Calculated properties

1. Ba2CaGa3Sn4 (P-4m2): r2SCAN DOS at the Fermi level 0.47 per eV per atom
2. monoclinic Hf2Pt2S2Te5Se (Cm, No. 8): LDA calculated band-gap energy 0.00 eV
3. NpSi (P21/m): LDA net spin moment 0.00 μB/atom
4. rhombohedral In2Ga3As3Sb2 (R3m, No. 160), +1.5% uniaxial strain along [0001], other dimensions held: r2SCAN mean NN distance 2.577 angstrom, minimum first-shell distance around Sb 2.641 angstrom, longest Sb bond length in the first coordination shell 2.832 angstrom
5. SrZrSi3O9 (P-6c2), at 300 K: r2SCAN 50% quantile of the κ_L-weighted phonon frequency distribution for a 100 nm grain size 85 cm-1, 90% quantile of the κ_L-weighted phonon frequency distribution for a 100 nm grain size 353 cm-1
6. orthorhombic Sr4AgAuN2 (Amm2, No. 38): r2SCAN volume 23.8 Å³ per atom
7. orthorhombic Ba5P2O2 (Ima2, No. 46), hole carriers: HSE06+SOC maximum PF/τ at room temperature 10 ×10¹⁰ W/(m K² s), maximum PF/τ at 600 K 15 ×10¹⁰ W/(m K² s), maximum PF/τ at 900 K 18 ×10¹⁰ W/(m K² s)
8. tetragonal Mo4Rh5Zn (P4/mmm, No. 123): r2SCAN resistivity × MFP, worst axis 13.6 ×10⁻¹⁶ Ω m²
9. tetragonal CaAg2Ga2 (P4/nmm, No. 129): r2SCAN CIE 1976 lightness 91, colour parameter a* -3, CIE 1976 b* coordinate 8, C* (CIELAB color) 9
10. cubic ordered Ba0.25Sr0.75Cl2 (Pm-3m, No. 221): r2SCAN+rVV10 shifted to the HSE06 gap static refractive index n(0) 1.70, electronic contribution to the dielectric constant 2.88, index of refraction n for 589 nm light 1.72, ν_d 49, direct absorption edge (α = 1 μm⁻¹) 6.95 eV, calculated absorption onset relative to the band gap 0.36 eV
11. monoclinic C4H14Li2O12P4 (C2/c, No. 15), free carriers (electrons): r2SCAN+SOC maximum PF/τ at room temperature 3.6 ×10¹⁰ W/(m K² s), maximum PF/τ at 600 K 9.8 ×10¹⁰ W/(m K² s), maximum PF/τ at 900 K 16 ×10¹⁰ W/(m K² s)
12. tetragonal Y2RuAl (P4/mmm, No. 123): r2SCAN bare conduction-electron plasma energy E_p 4.64 eV, minimum Drude plasma frequency over polarization directions 4.46 eV, lowest plasmon energy 12.75 eV, solar absorptance α_s (opaque) 46 %, visible light transmittance of a 10 nm film 25 %, spectral extent of optical hyperbolicity 0.00 eV